DFT results

Calculations on HfPd4Au (F-43m) with OFR2 yield a unit cell volume of 385.6 Å³, a number of atoms in the cell of 24 and a volume per atom of 16.07 Å³. Calculations on NbCoRh (Cmcm) with r2SCAN yield a volume of the conventional unit cell (Z = 4) of 166.9 Å³. With LAK, we obtain for Sr2NCl (R-3m) a cell volume (hexagonal axes) of 281.4 Å³ and a number of formula units Z of 3. With r2SCAN, we obtain for Zr2Rh3Sn2 (R3m) a unit-cell volume (hexagonal axes) of 392.5 Å³ and a number of formula units Z of 3. With PBEsol, we obtain for InAsO4 (I41/amd) a cell volume (Z = 4) of 294.1 Å³ and a volume per atom of 12.26 Å³. With rVV10, we obtain for Cu2Te (Cmcm) a conventional cell volume (Z = 4) of 243.6 Å³. With HSE06, we obtain for CaCl2 (P4_2/mnm) a cell volume V of 173.4 Å³, a number of atoms in the cell of 6 and a volume per atom of 28.90 Å³. Calculations on MnPt (P4/mmm) with r2SCAN yield a volume of the conventional unit cell (2 atoms) of 29.42 Å³ and a volume per atom of 14.71 Å³.